[DFT-r2SCAN] Hf2TiPd4Bi4 (Pm, #6): unit cell volume = 243.4 Å³, number of atoms in the cell = 11
[DFT-PBEsol] CaZnCu (P4/nmm, #129): unit cell volume = 118.7 Å³, number of atoms in the cell = 6
[SevenNet-l3i5 (machine-learned potential)] silver bismuth selenide (P3m1, #156) (remark: doubtful: it relaxed to a cell whose proportions differ from the given one's by over 8%): unit cell volume = 131.4 Å³, number of formula units Z = 1, volume per atom = 32.84 Å³
[r2SCAN+rVV10] Cs3Zr2Cl9 (P63/mmc, #194): unit cell volume = 836.4 Å³, number of formula units Z = 2, volume per atom = 29.87 Å³
[DFT-HSE06] γ′-NbCo3: unit cell volume = 45.95 Å³, number of atoms in the cell = 4
[DFT (LDA)] ZrGa2Ge (I4/mmm, #139): unit cell volume (8 atoms) = 133.1 Å³
[DFT-r2SCAN] BaTaNO2 (P4/mmm, #123): unit cell volume (Z = 1) = 69.19 Å³
[rigid-ion Morse (force field)] GeO2 (Fddd): unit cell volume (24 atoms) = 244.5 Å³
[DFT-PBE] Zn2Cl3Br (P-6m2, #187): unit cell volume = 155.6 Å³, number of atoms in the cell = 6
[Stillinger-Weber (force field)] Zn4Te3S (P-43m, #215): unit cell volume = 208.7 Å³, number of atoms in the cell = 8
[SevenNet-0 (machine-learned potential)] Sc2Ti3Ir (R-3m, #166) (remark: doubtful: it relaxed to a cell whose proportions differ from the given one's by over 8%): unit cell volume (hexagonal axes, Z = 3) = 332.9 Å³
[DFT-r2SCAN] BaRhIn2 (Cmcm, #63): unit cell volume = 418.1 Å³, number of atoms in the cell = 16
[GFN1-xTB (tight binding)] SnSi3Ge4 (Amm2, #38): unit cell volume = 293.9 Å³, number of formula units Z = 2
[DFT-r2SCAN] Nb3V5Ni (Imm2): unit cell volume (Z = 2) = 262.5 Å³
[HSE06+D3(BJ)] Sn2S3Te (C2/m): unit cell volume (24 atoms) = 576.0 Å³
[DFT-PBEsol] CsRbAuP (Ama2, #40): unit cell volume = 510.3 Å³, number of atoms in the cell = 16
[DFT (LDA)] LiHfPtTl (F-43m, #216): unit cell volume (16 atoms) = 263.1 Å³
[r2SCAN+rVV10] LiLaSiS4 (Ama2, #40): unit cell volume (28 atoms) = 607.9 Å³
[DFT-PBEsol] CuPt-ordered AlGaAs2 (R3m, #160): unit cell volume (hexagonal axes) = 273.8 Å³, number of formula units Z = 3
[r2SCAN+rVV10] ThBi (Fm-3m, #225): unit cell volume (8 atoms) = 269.9 Å³
[TM] Sc3Sn (Pm-3m, #221): unit cell volume (4 atoms) = 89.78 Å³
[DFT-r2SCAN] Pb2HfTiO6 (Amm2, #38): unit cell volume = 266.7 Å³, number of atoms in the cell = 20, volume per atom = 13.33 Å³
[DFT-r2SCAN] K2Hg(SO3)2 (R-3m, #166): unit cell volume (hexagonal axes, 33 atoms) = 775.2 Å³
[PET-MAD-S 1.6 (machine-learned potential)] AlB2-type yttrium diboride: unit cell volume = 36.72 Å³, number of formula units Z = 1
[DFT-r2SCAN] Ti3GaC (Cmcm): unit cell volume = 281.0 Å³, number of formula units Z = 4
[r2SCAN+D4] Pt4AsTe2 (R3m, #160): unit cell volume (hexagonal axes, 21 atoms) = 440.2 Å³
[DFT-PBE] LaYRu6B4 (P6/mmm): unit cell volume = 161.9 Å³, number of formula units Z = 1, volume per atom = 13.49 Å³
[PET-MAD-S 1.6 (machine-learned potential)] InAlAs2 (P3m1, #156): unit cell volume (4 atoms) = 102.4 Å³
[DFT-PBEsol] GaAlP2 (Pmm2, #25): unit cell volume = 243.5 Å³, number of formula units Z = 3
[r2SCAN+rVV10] La3Br2 (P-3m1, #164): unit cell volume (Z = 1) = 175.5 Å³, volume per atom = 35.09 Å³
[SevenNet-l3i5 (machine-learned potential)] CoNiPd2 (P-6m2, #187): unit cell volume = 107.4 Å³, number of formula units Z = 2
[DFT-r2SCAN] Hf4MoS (C2/m, #12): unit cell volume (Z = 2) = 239.8 Å³